Simulation summary

Ga4Al2O9 in P-3c1; DFT-r2SCAN; E_hull: 20 meV per atom; atomisation energy per atom: 5.41 eV/atom; volumetric mass density: 5.70 g cm⁻³
K4SrBr6 in R-3c; r2SCAN+rVV10; E_hull: 37 meV per atom; atomisation energy per atom: 3.39 eV/atom; volumetric mass density: 3.14 g cm⁻³
TlHgCdCl5 in C2/c; r2SCAN+rVV10; E_hull: 55 meV per atom; atomisation energy per atom: 2.50 eV/atom; volumetric mass density: 5.14 g cm⁻³; formation energy per atom including spin-orbit coupling: -1.099 eV/atom
Ca2NiCoSi4O12 in C2; r2SCAN+U; E_hull: 0.0 meV per atom; volumetric mass density: 3.78 g cm⁻³
glaserite-type K3YbV2O8; DFT-r2SCAN; E_hull: 0.0 meV per atom; atomisation energy per atom: 5.34 eV/atom; volumetric mass density: 3.85 g cm⁻³; formation energy per atom including spin-orbit coupling: -2.754 eV/atom
Y3AsTe3 in P6_3/m; r2SCAN+rVV10; E_hull: 125 meV per atom; atomisation energy per atom: 4.97 eV/atom; volumetric mass density: 4.72 g cm⁻³; formation energy per atom including spin-orbit coupling: -1.595 eV/atom
C22H28I4N4O2PtS2 in P-1; r2SCAN+rVV10; E_hull: 187 meV per atom; atomisation energy per atom: 4.58 eV/atom; volumetric mass density: 2.57 g cm⁻³; formation energy per atom including spin-orbit coupling: -0.164 eV/atom
Mn3FeCl8 in C2/m; r2SCAN+U+rVV10; E_hull: 1 meV per atom; volumetric mass density: 3.09 g cm⁻³